DFT results

Fe3Co4Ni5 (P2/m) by MACE-MPA-0 (machine-learned potential) => unit cell volume (Z = 1) 134.7 Å³
Mg2PtSi (P63/mmc) by PET-OMat-S (machine-learned potential) => volume of the unit cell 137.4 Å³, number of formula units Z 2
VCoSi (F-43m) by PET-OMat-S (machine-learned potential) => conventional cell volume 159.3 Å³, number of atoms in the cell 12
PtAg3 (Pm-3m) by HSE => unit-cell volume (4 atoms) 67.38 Å³